Calculated properties

orthorhombic AlBN$_{2}$ (space group Pmmn) by rev-vdW-DF2 -> cell volume V (Z = 2) 75.87 Å³, volume per atom 9.484 Å³
ScAsO4 (space group I41/a) by r2SCAN -> cell volume V (24 atoms) 247.8 Å³
cubic Tm-Tl compound TmTl$_{6}$ (space group Fm$\bar{3}$m) by r2SCAN -> cell volume V 826.8 Å³, number of formula units Z 4
hexagonal La-Pd-Al compound LaPd$_{2}$Al$_{3}$ (space group P6/mmm) by r2SCAN -> cell volume V 111.3 Å³, number of atoms in the cell 6, volume per atom 18.56 Å³
Mg4SSeTe2 (space group Pm) by PET-OMat-S+D3(BJ) (machine-learned potential) -> cell volume V (8 atoms) 225.3 Å³
B2 AlRu (space group Pm$\bar{3}$m) by vdW-DF3-opt2 -> cell volume V 26.71 Å³, number of formula units Z 1, volume per atom 13.35 Å³
trigonal strontium tin selenide (SrSn$_{2}$Se$_{3}$) (space group P$\bar{3}$m1) by r²SCAN+rVV10 -> cell volume V (6 atoms) 170.3 Å³
Ta2Si (space group P-3m1) by HSE06 -> cell volume V 52.42 Å³, number of formula units Z 1
tetragonal lithium titanium sulfide (Li$_{4}$TiS$_{4}$) (space group I$\bar{4}$2m) by r²SCAN+rVV10 -> cell volume V 362.2 Å³, number of formula units Z 2
monoclinic tantalum vanadium oxide (TaVO$_{5}$) (space group P2$_{1}$/m) by MACE-MPA-0 (machine-learned potential) -> cell volume V (Z = 2) 187.4 Å³
AuPS4 (space group C2/c) by r²SCAN+rVV10 -> cell volume V (24 atoms) 614.2 Å³
zircon-type LuVO$_{4}$ (space group I4$_{1}$/amd) by SCAN -> cell volume V (Z = 4) 303.8 Å³
orthorhombic Sm(OH)$_{2}$Cl (space group Pnma) by r2SCAN -> cell volume V (Z = 4) 297.6 Å³, volume per atom 12.40 Å³
triclinic C$_{10}$H$_{10}$Au$_{2}$Cl$_{2}$N$_{2}$O$_{2}$ (space group P$\bar{1}$) by r²SCAN+rVV10 -> cell volume V (Z = 2) 688.9 Å³
hexagonal Ca-Ga-Sn compound CaGaSn (space group P6$_{3}$/mmc) by r2SCAN -> cell volume V (Z = 4) 306.8 Å³
Na2MnAuBr6 (space group P1) by r²SCAN+U+rVV10 -> cell volume V 276.6 Å³, number of atoms in the cell 10
orthorhombic PbSiC$_{2}$ (space group Amm2) by r2SCAN -> cell volume V 263.7 Å³, number of formula units Z 4
orthorhombic Ni-Cu compound Ni$_{2}$Cu$_{3}$ (space group Immm) by PBEsol -> cell volume V (Z = 2) 109.5 Å³, volume per atom 10.95 Å³
inverse Heusler Mn$_{2}$CoGe by PBEsol (remark: doubtful) -> cell volume V (Z = 4) 180.2 Å³
orthorhombic actinium rhodium selenide (Ac$_{3}$RhSe$_{2}$) (space group Immm) by r²SCAN+rVV10 -> cell volume V 373.3 Å³, number of atoms in the cell 12
cubic Ti-Nb compound TiNb$_{15}$ (space group Pm$\bar{3}$m) by PET-OMAD-S (machine-learned potential) -> cell volume V 279.4 Å³, number of atoms in the cell 16
CuIn (space group P3m1) by PET-MAD-S 1.6 (machine-learned potential) (remark: doubtful: it relaxed to a cell whose proportions differ from the given one's by over 8%) -> cell volume V 73.19 Å³, number of formula units Z 2
PuAu3 (space group Cmcm) by r2SCAN -> cell volume V (16 atoms) 338.9 Å³, volume per atom 21.18 Å³
Pd2Ni2AgIn5 (space group P3m1) by r2SCAN -> cell volume V (10 atoms) 185.4 Å³, volume per atom 18.54 Å³
monoclinic calcium platinum bismuth antimonide (CaPt$_{2}$BiSb) (space group P2$_{1}$/m) by r2SCAN -> cell volume V 238.3 Å³, number of formula units Z 2
SrAuTeF (space group P4/nmm) by CAM-B3LYP -> cell volume V 183.0 Å³, number of atoms in the cell 8
orthorhombic LiS$_{2}$O$_{2}$Cl (space group Imm2) by PBE+D3(BJ) -> cell volume V (Z = 2) 248.4 Å³
tetragonal Rh-Ir-Pt compound RhIrPt (space group P4/nmm) by r2SCAN -> cell volume V (Z = 2) 86.40 Å³, volume per atom 14.40 Å³
Y4PTeSe2 (space group P2/m) by r²SCAN+rVV10 -> cell volume V 198.6 Å³, number of atoms in the cell 8
cubic diamond (C) by non-SCC DFTB (tight binding) -> cell volume V 45.45 Å³, number of atoms in the cell 8
tetragonal calcium platinum gallium nitride (Ca$_{2}$PtGaN) (space group P4/mmm) by r2SCAN -> cell volume V 96.22 Å³, number of atoms in the cell 5
pyrite PtN$_{2}$ by HSE06 -> cell volume V 109.4 Å³, number of formula units Z 4